Simulation summary

Crystal, Space group, Functional, Result
CsAu2As, Fd-3m, DFT (r2SCAN), cell volume (32 atoms) 1355 Å³; volume per atom 42.33 Å³
Cu2BeSiSe4, I-42m, DFT (r2SCAN), unit-cell volume (16 atoms) 315.4 Å³
As2S2Se, R-3m, DFT (LDA), conventional cell volume (hexagonal axes) 299.0 Å³; number of atoms in the cell 15
NaLiGeO3, C2, DFT-PBE, unit-cell volume 312.7 Å³; number of atoms in the cell 24
CsGdZnTe3, Cmcm, rVV10, cell volume V (24 atoms) 883.2 Å³; volume per atom 36.80 Å³
Cu3PS4 (copper thiophosphate), P-43m, PET-OMat-S (machine-learned potential), conventional cell volume (8 atoms) 140.1 Å³
CAl4F6O, R3m, HSE06+D3(BJ), "unit cell volume (hexagonal axes, 36 atoms) 662.9 Å³"
TiNb5, C2/m, DFT (r2SCAN), unit cell volume 214.3 Å³; number of atoms in the cell 12